Simulation summary

Task: estimate the DFT-HSE06 result for Hf4AlPb (space group I422, #97).
Answer: unit cell volume 260.1 Å³, number of atoms in the cell 12 and volume per atom 21.68 Å³